Computed values

r2SCAN meta-GGA run on trigonal CaMgCu2P2 in P-3m1, trigonal finished: average volume per atom = 17 Å³ per atom
r2SCAN meta-GGA run on rhombohedral HfPd4Al3 in R-3m, rhombohedral finished: unscreened intraband plasma energy = 5.24 eV, minimum unscreened plasma energy over polarizations = 5.18 eV, lowest plasmon energy = 15.87 eV, negative of the ratio of the real to the imaginary part of the permittivity at 633 nm = 0.07, solar absorptance of an opaque sample = 42 %, visible transmittance T_vis at a film thickness of 10 nm = 29 %
HSE06 hybrid DFT run on rhombohedral Na2ScReO6 in R-3, rhombohedral finished: calculated VBM–CBM gap = 2.9 eV
r2SCAN meta-GGA run on hexagonal ordered Ni3Sn0.5Ge0.5 in P-6m2, hexagonal finished: formation enthalpy = -0.1 eV per atom